At the r²SCAN level, the (110) surface of YbPd [Pm-3m] (ending in YbPd over YbPd) shows a work function of 3.09 eV.

At the r²SCAN level, Nb4Ti2C3S3 [C2/c] shows a shear modulus of elasticity of 123 GPa, a Young modulus of 305 GPa, a Poisson ratio (ν) of 0.24, a mass per unit volume of 6.20 g/cc, a bulk modulus of 194 GPa and a universal elastic anisotropy index of 0.07.

According to r2SCAN+U+rVV10, Mn2Ti2O5Br2 [I4/mmm] has a distance to the convex hull of 102 meV per atom and a mass per unit volume of 4.23 g/cc.

At the HSE level, InAl5SbAs5 [Cm] shows a heat of formation of -0.26 eV per atom.

At the r²SCAN level, In2MgSr8 [Immm] shows an average atomic basin volume of strontium from Bader analysis of 29.6 Å³, an average atomic basin volume of magnesium from Bader analysis of 73.6 Å³ and an average atomic basin volume of indium from Bader analysis of 75.0 Å³.

According to DFT-LDA, Ni5Li [R32] has a magnetic moment of 0.43 Bohr magnetons per atom.

At the r2SCAN+U level, Li4Mn3CrP4O16 [Pm] shows an effective DOS Nv (T = 300 K) of 2.7e+20 per cm³, a VB1–VB2 splitting in the spin channel of the VBM of 0.72 eV and an energy offset to the valence-band maximum of the other spin channel of 1.71 eV.

According to r²SCAN, Co8NiS8 pentlandite has an imaginary dielectric function ε2 (interband only) at 3 eV of 7.6 and an imaginary dielectric function ε2 (interband only) at 5 eV of 2.0.

According to r2SCAN+rVV10, I4/mcm Ta2Si(101) on P2/c InTaO4(010) (remark: this method failed a lab check: work of separation) has a work of separation of 2.19 J/m^2.

At the r²SCAN level, Pt3MgSr2As4 [P-4m2] shows an abs(CQ) for Mg of 0.311 MHz and a maximum magnesium nuclear quadrupole resonance (NQR) frequency of 0.093 MHz.

At the rev-vdW-DF2 level, Hf2PdZn [Fm-3m] shows a bulk modulus of 136 GPa.

At the GGA-PBEsol level, Al2In2BAs2P3 [Cm] shows a heat of formation of -0.21 eV per atom.

At the r²SCAN level, Al4Fe3Mn [P4/mmm] shows an EFG tensor eigenvalue Vzz for Mn of 5.32 ×10²¹ V/m², an asymmetry parameter of the electric field gradient at Mn of 0.00, an abs(CQ) for Mn of 42.4 MHz and a maximum manganese nuclear quadrupole resonance (NQR) frequency of 12.7 MHz.

At the GGA-PBEsol level, CoNi3Nb2 [R-3m] (at 7.5 GPa) shows a density of states within about 0.2 eV of the Fermi energy of 1.506 states/eV per atom.

At the r2SCAN+U level, NiBa2Te4O10Cl2 [P-1] shows an EFG tensor eigenvalue Vzz for Ba of -4.62 ×10²¹ V/m², an asymmetry parameter of the electric field gradient at Ba of 0.77, an abs(CQ) for Ba of 26.3 MHz, a maximum barium nuclear quadrupole resonance (NQR) frequency of 14.4 MHz, an EFG tensor eigenvalue Vzz for Ni of 6.17 ×10²¹ V/m² and an asymmetry parameter of the electric field gradient at Ni of 0.50.

According to r²SCAN, SrPdO5P [C2/c] has an unscreened Drude plasma energy of 1.76 eV, an unscreened plasma energy (minimum over polarisation directions) of 0.30 eV, a lowest bulk plasmon energy of 1.38 eV, a spectral width of the transmission window above the plasmon of 0.67 eV, a solar absorptance αs (opaque) of 78 % and a visible light transmission (VLT) through a 10 nm film of 70 %.

Experimentally, GaS (P63/mmc) has a formation enthalpy of -194.1 kJ/mol (298 K). According to RPBE, β-gallium monosulfide [P63/mmc] (remark: it relaxed far from the starting structure) has a heat of formation of -0.64 eV per atom.

At the r2SCAN+rVV10 level, Pb6Sb2AsI3 [C2/m] shows an average volume per atom of 34.6 Å³ per atom.

According to r²SCAN, NiGdSi2 [Cmcm] has a C11 of 195 GPa, a C12 of 91.0 GPa, a C13 of 66.1 GPa, a C22 of 210 GPa, a C23 of 103 GPa and a C33 of 231 GPa.

According to r2SCAN + spin-orbit coupling, conduction electrons in β-tellurium(I) iodide (remark: The undoped crystal's own electrons and holes change the coefficient by 10 μV/K or more up to 10¹⁹ per cm³ at 900 K, and the second set's often at heavier doping and lower temperature too. Those values hang on the gap, and on giving electrons and holes the same relaxation time. r2SCAN usually makes a gap too narrow) has a (PF/τ)_max (300 K) of 9.2 ×10¹⁰ W/(m K² s), a (PF/τ)_max (600 K) of 19 ×10¹⁰ W/(m K² s) and a (PF/τ)_max (900 K) of 28 ×10¹⁰ W/(m K² s).

At the r2SCAN+rVV10 level, C2H12F6N6Zr [P-1] shows an average volume per atom of 9.1 Å³ per atom.

According to r²SCAN, the HfSc5N4 (100) surface [C2/m] has a r2SCAN-calculated hydrogen adsorption energy ΔE_H of -0.851 eV.

According to r2SCAN with HSE06 band edges, Ca on V's site in Ca2V2O7 [C2/m] has a number of singly occupied orbitals in the +3 charge state of 0.00, a number of singly occupied orbitals in the +2 charge state of 1, a number of singly occupied orbitals in the +1 charge state of 0.00, a number of singly occupied orbitals in the -1 charge state of 0.00, a number of singly occupied orbitals in the -2 charge state of 1 and a number of singly occupied orbitals in the -3 charge state of 0.00.

At the r²SCAN level, ordered Hf0.75Zr0.25O2 [P1] (at 300 K) shows a cubic force at classical thermal amplitudes (% of harmonic) of 12, a 4ph percentage of the scattering rate of heat-carrying modes of 3 and a wave-like tunneling share of κL in percent of 4.

At the r2SCAN+rVV10 level, AlAuSe2 [P42/m] (at 600 K) shows a κph ∥ a of 0.70 W/m·K, a κL,b of 0.70 W/m·K and a lattice thermal conductivity along the c axis of 2.1 W/m·K.

At the r²SCAN level, Cu4Y3Si4 [Immm] shows an average atomic basin volume of yttrium from Bader analysis of 15.2 Å³, an average atomic basin volume of copper from Bader analysis of 16.2 Å³ and an average atomic basin volume of silicon from Bader analysis of 19.8 Å³.

At the vdW-DF2 level, a palladium-on-yttrium substitution (Pd_Y) in Y2C3N6 [P-1] (1 in 6) shows a total spin moment per cell of 1 μ_B and a maximum site-projected spin moment of 0.477 μ_B.

According to HSE, CuCsSe [Cmcm] has a calculated minimum direct band gap of 2.540 eV.

At the r2SCAN+rVV10 level, SrMg2Sb2 [P-3m1] (at 600 K) shows a median free path ℓ of the phonons that carry heat of 21 nm, a median vg of heat-carrying phonons of 2.1 km s⁻¹ and a median τph (heat carriers) of 9.9 ps.

At the DD-RSH-CAM with spin-orbit coupling level, AlMg2AgTe4 [I-42m] shows an offset of the lowest direct gap above the band gap calculated with DD-RSH-CAM of 0.00 eV.

According to r2SCAN+U, FeLa2SbO7 [Imma] (at 600 K) has a frequency at 50% cumulative lattice thermal conductivity for 100 nm grains of 72 cm⁻¹ and a frequency at 90% cumulative lattice thermal conductivity for 100 nm grains of 334 cm⁻¹.

At the r2SCAN+U+rVV10 level, Mn2TlRbBr6 [C2/c] shows a ⟨q_Bader⟩(Rb) of 0.86 e, a ⟨q_Bader⟩(Tl) of 0.67 e, a ⟨q_Bader⟩(Mn) of 1.31 e and a ⟨q_Bader⟩(Br) of -0.69 e.